Fe3Ni6Al (space group P21/m, #11) / r2SCAN / unit cell volume: 223.2 Å³ / number of atoms in the cell: 20
CuB4S2 (space group F23) / r²SCANh / unit cell volume: 2199 Å³ / number of atoms in the cell: 168 / volume per atom: 13.09 Å³
Ti4GaO2S (space group P-6m2, #187) / HSE06 / unit cell volume: 97.64 Å³ / number of atoms in the cell: 8 / volume per atom: 12.21 Å³
Mo3MnFe2NH2 (space group Fd-3m) / r2SCAN / unit cell volume (144 atoms): 1463 Å³ / volume per atom: 10.16 Å³
manganese chromate (MnCrO4) (space group P2/c, #13) / r²SCAN+U / unit cell volume: 111.2 Å³ / number of formula units Z: 2
Ba2AgAu2 (space group C2/m, #12) / r2SCAN / unit cell volume: 621.4 Å³ / number of atoms in the cell: 20
ScAuIn5 (space group P4/mmm, #123) / r²SCAN+D3(BJ)-ATM / unit cell volume: 161.4 Å³ / number of atoms in the cell: 7 / volume per atom: 23.06 Å³
Ca2H(BH4)3 (space group Pm, #6) / r2SCAN / unit cell volume (18 atoms): 166.9 Å³ / volume per atom: 9.270 Å³
InAlPAs (space group R3m, #160) / PET-OMAD-S (machine-learned potential) / unit cell volume (hexagonal axes): 289.3 Å³ / number of formula units Z: 3
aluminum antimonate (AlSbO4) (space group Cmmm, #65) / PBEsol / unit cell volume (Z = 2): 123.4 Å³
Cs2AgCaCl6 (space group P4/mmm) / r²SCAN+rVV10 / unit cell volume: 288.7 Å³ / number of atoms in the cell: 10
Mg2Cd2ZnHgTe6 (space group C2, #5) / r2SCAN / unit cell volume: 806.2 Å³ / number of formula units Z: 2
PbTiS3 (space group Pnma) / r2SCAN / unit cell volume (Z = 4): 442.0 Å³
FeAu3 (space group P4/mmm, #123) / r2SCAN / unit cell volume: 65.52 Å³ / number of atoms in the cell: 4
CaPt3Ga2 (space group P6/mmm, #191) / HSE06 / unit cell volume (6 atoms): 107.1 Å³
hexagonal cesium nickel fluoride (space group P63/mmc, #194) / PBE / unit cell volume: 187.0 Å³ / number of formula units Z: 2
Mg6Ni16As7 (space group Fm-3m, #225) / r2SCAN / unit cell volume (116 atoms): 1494 Å³
calcium tungstate (CaWO4) (space group I41/a, #88) / PBEsol, at 300 K with vibrations, on the crystal relaxed again in that / unit cell volume (Z = 4): 311.5 Å³ / volume per atom: 12.98 Å³
Mg2YVO6 (space group Cc, #9) / PET-OMat-S (machine-learned potential) / unit cell volume: 513.3 Å³ / number of formula units Z: 4
Hf5TaAg2 (space group P-4m2) / r2SCAN / unit cell volume: 159.4 Å³ / number of atoms in the cell: 8
RbIn2IBr2 (space group I4/mmm, #139) / HSE06 / unit cell volume: 509.1 Å³ / number of atoms in the cell: 12 / volume per atom: 42.43 Å³
La2Ni3MnGa4 (space group P-4m2) / PET-OMat-S (machine-learned potential) / unit cell volume: 179.8 Å³ / number of formula units Z: 1 / volume per atom: 17.98 Å³
Ti6P2O (space group C2/m, #12) / PBEsol / unit cell volume: 242.0 Å³ / number of atoms in the cell: 18 / volume per atom: 13.44 Å³
Sr2CaMg3Sn4 (space group P-4m2, #115) / r2SCAN / unit cell volume (Z = 1): 296.5 Å³